Pd9GaSn2 (I4mm) by r2SCAN meta-GGA => computed band gap 0.0 eV
Ba2Cu3AgAs4 (P-4m2) by r2SCAN meta-GGA => electrons per atom (filled shells, As 4s) 1.8, band centre from the Fermi level (filled shells, As 4s) -10.73 eV, electrons per atom (filled shells, As 4p) 4.2, band centre from the Fermi level (filled shells, As 4p) -2.84 eV
YNiAs (P-6m2) by r2SCAN meta-GGA => field gradient Vzz (As) -2.04 ×10²¹ V/m², field gradient's asymmetry (As) 0.00, quadrupole coupling size (As) 15.3 MHz, highest NQR line (As) 7.66 MHz
Na3Re4O12 (Im-3) by r2SCAN meta-GGA => energy of formation -1.9 eV/atom
ThCd2Sn (P4/mmm) by r2SCAN meta-GGA => colour CIELAB (L*) 82, colour CIELAB (a*) 2, colour CIELAB (b*) 4, colour CIELAB (C*) 5
Sr6Au(CN2)2N3 (P21212) by r2SCAN meta-GGA => nearest neighbours (C–N) 1.23 Å, nearest neighbours (Au–N) 2.10 Å, nearest neighbours (Sr–N) 2.52 Å
GaCr(BO3)2 (R-3) by r2SCAN+U => computed least direct gap slope with log volume -4.45 eV, log moment slope with log volume 0.14, hydrostatic bulk modulus 208 GPa
Gd1.25Y0.75Ti2O7 (Fd-3m), substitutionally disordered alloy by r2SCAN meta-GGA => volume 12 Å³/atom
CoZn (P4/mmm) by vdW-DF-cx+SOC (remark: doubtful) => net moment 0.5 μB/atom
Ca3InN3(001) slab (Cmcm), Ca3InN3 termination above Ca3InN3, from the bulk band edges by HSE06 hybrid DFT => surface ionization energy 3.9 eV
NaTl3Cu4Te2O12 (C2/m) by r2SCAN+U => volume 14 Å³/atom
La4O4SeS2 (Amm2) by HSE06 hybrid DFT => computed least direct gap 3.17 eV
CaMg3Pt (P21/m) by r2SCAN meta-GGA => field gradient Vzz (Ca) 2.72 ×10²¹ V/m², field gradient's asymmetry (Ca) 0.69, quadrupole coupling size (Ca) 2.68 MHz, highest NQR line (Ca) 0.545 MHz
Ni (Fm-3m), (100) surface, ending in Ni over Ni by r2SCAN meta-GGA => tensile surface stress averaged over directions 2.2 N/m
MgAl2Cl8 (C2/c), holes by HSE06 + spin-orbit coupling (remark: The holes are so heavy that they may hop rather than move in bands, which the calculation assumes) => highest power factor over relaxation time (300 K) 6.0 ×10¹⁰ W/(m K² s), highest power factor over relaxation time (600 K) 6.0 ×10¹⁰ W/(m K² s), highest power factor over relaxation time (900 K) 5.5 ×10¹⁰ W/(m K² s)
Ir2SeSF2 (Pm) by vdW-DF3-opt1 => energy of mixing from IrSF and IrSeF in the R3m structure -0.307 meV/atom
Tl2Zn2CrSe4 (C2/m) by r2SCAN+rVV10 => computed band gap 0.9 eV
Ag2SnTe3 (Cmc21), conduction-band electrons by HSE06 + spin-orbit coupling => highest power factor over relaxation time (with a coefficient of at least 100 microvolt per K, 300 K) 0.96 ×10¹⁰ W/(m K² s)
Ti2O(PO4)2 (P-1), N_O defect, 2i site at (0.1, 0.24, 0.21) by r2SCAN with HSE06 band edges => unpaired electrons (charge +1) 2, unpaired electrons (charge 0) 1, unpaired electrons (charge -1) 0.00
CaLaSb4(001) slab (Cmmm), a half-occupied layer of Ca termination above 2 Sb by r2SCAN+rVV10 => surface energy 0.7 J/m2
β-Al0.75Ga1.25O3/β-Ga2O3 heterostructure, strained to β-Al0.75Ga1.25O3 (−201) by a dielectric-dependent hybrid + spin-orbit coupling => electron barrier from the first layer into the second -0.597 eV, computed first layer's gap 5.946 eV, computed second layer's gap 5.210 eV
GdPaO4 (P4/mmm) by HSE06 hybrid DFT => computed least direct gap 4.17 eV
orthorhombic perovskite NdScO3, conduction-band electrons by r2SCAN + spin-orbit coupling => Seebeck coefficient at 900 K (doping 1e+18 per cm³) -801 μV/K, Seebeck coefficient at 900 K (doping 1e+19 per cm³) -602 μV/K, Seebeck coefficient at 900 K (doping 1e+20 per cm³) -405 μV/K, Seebeck coefficient at 900 K (doping 1e+21 per cm³) -212 μV/K
Y4Sb3Te (Pmm2) by WC (remark: doubtful: it includes the strain energy of another functional's geometry) => energy of formation -1.2 eV/atom